DFT results

crystal & space group & functional & result \\
\hline
rhombohedral AlIn$_{3}$Te$_{6}$ & R3, #146 & r2SCAN meta-GGA & unit-cell volume (hexagonal axes, 30 atoms) 937.4 Å³; volume per atom 31.25 Å³ \\
tetragonal ZnMgO$_{2}$ & P-4m2, #115 & rigid-ion Morse (force field) & cell volume 47.53 Å³; number of atoms in the cell 4; volume per atom 11.88 Å³ \\
rhombohedral NiMn$_{2}$TiSc$_{4}$ & R-3m, #166 & r2SCAN meta-GGA & volume of the unit cell (hexagonal axes) 1341 Å³; number of atoms in the cell 72 \\
rhombohedral Ag$_{3}$BO$_{3}$ & R-3c, #167 & r²SCAN+rVV10 & unit cell volume (hexagonal axes, 84 atoms) 1112 Å³ \\
hexagonal CdSrOSe & P6$_{3}$mc, #186 & r2SCAN meta-GGA & unit cell volume 184.9 Å³; number of atoms in the cell 8; volume per atom 23.11 Å³ \\
rhombohedral Ge$_{5}$SSe$_{2}$Te$_{2}$ & R3m, #160 & GGA-PBEsol & cell volume V (hexagonal axes) 689.6 Å³; number of atoms in the cell 30; volume per atom 22.99 Å³ \\
trigonal SnNi$_{2}$MnSc$_{2}$ & P-3m1, #164 & r²SCAN+rVV10 & cell volume V (Z = 1) 97.26 Å³ \\
rhombohedral Co$_{2}$Fe$_{5}$ & R-3m, #166 & MACE-MPA-0 (machine-learned potential) & conventional cell volume (hexagonal axes) 246.8 Å³; number of formula units Z 3 \\
rhombohedral Ni$_{16}$Cu$_{3}$O$_{19}$ & R3, #146 & r²SCAN+U & volume of the unit cell (hexagonal axes, 228 atoms) 2098 Å³ \\
monoclinic LuBr$_{3}$ & C2/m, #12 & r²SCAN+rVV10 & conventional cell volume 523.0 Å³; number of atoms in the cell 16; volume per atom 32.69 Å³ \\
In2GaAsSb2 & I-4m2 & r2SCAN meta-GGA & volume of the unit cell (Z = 2) 369.6 Å³ \\
Gd3As2Te & P-3m1 & r²SCAN+rVV10 & cell volume 159.7 Å³; number of atoms in the cell 6; volume per atom 26.61 Å³ \\
monoclinic CuAgCs$_{2}$O$_{2}$ & C2/m, #12 & r2SCAN meta-GGA & cell volume 336.0 Å³; number of atoms in the cell 12 \\
Tb3Ni13B2 & P6/mmm & r2SCAN meta-GGA & unit cell volume (Z = 1) 225.4 Å³ \\
B11 ZrAg & P4/nmm & r2SCAN meta-GGA & unit cell volume (4 atoms) 79.99 Å³ \\
trigonal Ta$_{4}$HgMg$_{7}$O$_{18}$ & P3, #143 & r2SCAN meta-GGA & unit cell volume 332.4 Å³; number of formula units Z 1; volume per atom 11.08 Å³ \\